* AgCuCl2 (P3m1): PBE conventional cell volume (4 atoms) 92.84 Å³
* PbSn2ZnTe4 (Pmm2): PET-OMAD-S (machine-learned potential) conventional cell volume (Z = 1) 237.6 Å³
* L12 Ag3Au (Pm-3m): PBE (remark: doubtful) conventional cell volume 71.39 Å³, number of formula units Z 1
* Cs2SiCl6 (Fm-3m): r2SCAN+rVV10 conventional cell volume 1026 Å³, number of formula units Z 4, volume per atom 28.50 Å³